Computed values

Q: What does r2SCAN+U+rVV10 give for SnMnTl$_2$I$_6$ (R3, No. 146)?
A: The E above hull is 61 meV/atom, the density ρ is 5.58 g cm⁻³ and the formation energy with SOC is -0.601 eV/atom.

Q: What does HSE03 give for SnCrMn$_2$ (F$\bar{4}$3m, No. 216)?
A: The softest optical mode frequency at q = 0 (negative if unstable) is 133.5 1/cm.

Q: What does DFT (r2SCAN) give for the neutral point defect In$_{\mathrm{Ga}}$ in GaInBP$_3$ (Imm2, No. 44) (30-atom cell)?
A: The mean outward relaxation of the nearest neighbours around the defect is 0.143 Å and the greatest distance moved by any host atom is 0.192 Å.

Task: estimate the DFT (r2SCAN) result for InSnBi (Pnma) (+1.5% biaxial strain in the (010) plane).
Answer: atomic volume 30.0 Å³ per atom

Task: estimate the r2SCAN+SOC result for holes in rock-salt SnTe (Fm-3m) (remark: The undoped crystal's own electrons and holes change the coefficient by 10 μV/K or more up to 10¹⁸ per cm³ at 300 K, up to 10¹⁹ at 600 K and up to 10²⁰ at 900 K, and the second set's often at heavier doping and lower temperature too. Those values hang on the gap, and on giving electrons and holes the same relaxation time. r2SCAN usually makes a gap too narrow. HSE06 gives these bands a gap of 0.06 eV).
Answer: Seebeck coefficient (1e+18 cm⁻³ doping, 300 K) 239 μV/K, Seebeck coefficient (1e+19 cm⁻³ doping, 300 K) 125 μV/K, Seebeck coefficient (1e+20 cm⁻³ doping, 300 K) 75 μV/K and Seebeck coefficient (1e+21 cm⁻³ doping, 300 K) 32 μV/K

Task: estimate the r2SCAN+U result for CuBaSi$_4$O$_{10}$ (P4/ncc, No. 130).
Answer: computed direct band gap 3.56 eV

Task: estimate the isotropic Eliashberg theory in r2SCAN result for MnP-type PdGe (Pnma).
Answer: isotropic Eliashberg T$_c$ (r2SCAN, SOC-corrected where applicable) 0.0 K

Task: estimate the r2SCAN+rVV10 result for NbRbS$_3$ (Cmc2$_1$, No. 36).
Answer: electron effective mass for density of states calculations 1.2 m₀, effective density of states in the conduction band at room temperature 3.3e+19 per cm³, energy difference between the first and second conduction bands 0.79 eV, hole effective mass 1.6 m₀, hole DOS effective mass 1.8 m₀ and effective DOS N$_v$ (T = 300 K) 6e+19 per cm³

Q: What does DFT (r2SCAN) give for the (106) Al$_7$Zn$_2$Cu$_2$Li surface (P4/mmm, No. 123)?
A: The surface energy γ is 0.82 J m⁻².

Q: What does r2SCAN+rVV10 give for ZnLi$_2$Se$_2$ (P$\bar{4}$m2, No. 115)?
A: The atomic volume is 19.5 Å³ per atom.

Q: What does r2SCAN+rVV10 with HSE06 band edges give for P213 PdGa(100) on Fd-3m Lu2Ti2O7(100) (remark: this method failed a lab check: a barrier's change between two metals on one substrate)?
A: The Schottky barrier to the conduction band is 1.40 eV and the Schottky barrier to the valence band is 2.87 eV.

Task: estimate the PET-MAD-S 1.6+D3(BJ) (machine-learned potential) result for LuHAt$_2$ (P6$_3$/mmc, No. 194) (at 1 GPa).
Answer: atomic volume 26.1 Å³ per atom

Q: What does hybrid DFT (HSE06) give for olivine-type Ca$_2$SiS$_4$?
A: The computed band gap is 4.25 eV.

Q: What does DFT (r2SCAN) give for Zn$_8$Mg$_3$Sc (P3m1, No. 156)?
A: The principal component of the electric field gradient at the scandium site is -0.62 ×10²¹ V/m², the η$_Q$(Sc) is 0.00, the Sc NQCC (absolute value) is 3.27 MHz and the highest Sc NQR frequency is 0.701 MHz.

Task: estimate the PET-OMat-S (machine-learned potential) result for Au$_2$Rh$_2$Sr$_4$CN (I4/mmm, No. 139).
Answer: G$_{Hill}$ 31.46 GPa, polycrystalline Young's modulus (Hill) 81.04 GPa, max. Γ phonon freq. (computed cell) 814.8 1/cm, ΔE$_{mix}$ vs. P4/mmm Sr$_2$RhAuN and P4/mmm Sr$_2$RhAuC -24.50 meV/atom, VRH Poisson's ratio 0.288 and longitudinal sound velocity v$_l$ (polycrystalline) 3.859 km s⁻¹

Task: estimate the r2SCAN+rVV10 result for Rh$_2$Ac$_2$I (P$\bar{6}$m2, No. 187).
Answer: Re ε$_r$ at 633 nm wavelength 1.4 and imaginary part of the dielectric function at 633 nm 19

Task: estimate the r2SCAN+rVV10 shifted to the HSE06 gap result for Na2LiPuBr6 (R3).
Answer: refractive index for 589 nm light polarised normal to the c axis 1.74 and index of refraction for c-polarized light (589 nm) 1.75

Task: estimate the HSE06+SOC result for hole carriers in double perovskite TiMgLa$_2$O$_6$.
Answer: Seebeck coefficient (1e+18 cm⁻³ doping, 300 K) 625 μV/K, Seebeck coefficient (1e+19 cm⁻³ doping, 300 K) 428 μV/K, Seebeck coefficient (1e+20 cm⁻³ doping, 300 K) 244 μV/K and Seebeck coefficient (1e+21 cm⁻³ doping, 300 K) 118 μV/K

Q: What does DFT (r2SCAN) give for IrCo$_8$ (I4/mmm, No. 139)?
A: The DOS at the Fermi level is 0.71 per eV per atom.

Task: estimate the DFT (r2SCAN) result for HfB2O5 (P21/c).
Answer: E$_{form}$ -3.04 eV/atom

Task: estimate the DFT (r2SCAN) result for Ca2ZnP2 (P63/mmc).
Answer: principal component of the electric field gradient at the calcium site 1.45 ×10²¹ V/m², η$_Q$(Ca) 0.00, Ca NQCC (absolute value) 1.43 MHz, highest Ca NQR frequency 0.306 MHz, principal component of the electric field gradient at the zinc site 9.84 ×10²¹ V/m² and η$_Q$(Zn) 0.00

Q: What does DFT (r2SCAN) give for LiK$_3$SiO$_4$ (P2$_1$/c, No. 14)?
A: The G is 19.8 GPa and the E is 51 GPa.

Task: estimate the SevenNet-l3i5+D3(BJ) (machine-learned potential) result for ordered Mg$_{0.5}$Cd$_{0.5}$BeS$_2$ (P3m1, No. 156).
Answer: G$_{Hill}$ 14.63 GPa, polycrystalline Young's modulus (Hill) 41.25 GPa, single-crystal elastic constant C11 102.4 GPa, single-crystal elastic constant C12 52.25 GPa, single-crystal elastic constant C13 54.78 GPa and single-crystal elastic constant C33 175.4 GPa

Task: estimate the r2SCAN with HSE06 band edges result for the point defect Na$_{\mathrm{i}}$ in C (Fd$\bar{3}$m, No. 227) (in the growth that favours it most) (remark: further charges may be stable).
Answer: E$_f$(q = +1, E$_F$ = E$_{VBM}$) 14.90 eV and E$_f$(q = 0, E$_F$ = E$_{VBM}$) 18.71 eV

Q: What does DFT (r2SCAN) give for IrRhLa$_2$ (Amm2, No. 38)?
A: The Re ε$_r$ at 633 nm wavelength is 2.2 and the imaginary part of the dielectric function at 633 nm is 29.

Q: What does r2SCAN+rVV10 give for Ga(100) grown on BaMg$_2$Bi$_2$(10$\bar{1}$1)?
A: The shortest distance across the interface is 2.68 Å.

Q: What does optB86b-vdW give for K$_2$O$_2$ (Cmce, No. 64)?
A: The E$_{form}$ is -1.23 eV/atom.
Experiment gives it a formation enthalpy of -495.8 kJ/mol (298 K).

Q: What does HSE06+SOC give for electrons in BaCuScSe3 (Cmcm)?
A: The max. power factor/τ (T = 300 K) is 3.8 ×10¹⁰ W/(m K² s), the max. power factor/τ (T = 600 K) is 10 ×10¹⁰ W/(m K² s) and the max. power factor/τ (T = 900 K) is 19 ×10¹⁰ W/(m K² s).

Task: estimate the DFT (r2SCAN) result for AuCaO$_2$ (C2/m, No. 12).
Answer: computed band gap 1.59 eV

Q: What does r2SCAN, without spin-orbit coupling, over all directions give for BiO$_2$ (C2/c, No. 15)?
A: The conduction-band effective mass is 0.80 m₀.

Task: estimate the r2SCAN+rVV10 result for CdTe (Pa-3).
Answer: magnetic moment 0.00 μ_B/atom

Q: What does DFT (r2SCAN) give for V2Co2Zn (P4/mbm)?
A: The atomic volume is 12.2 Å³ per atom.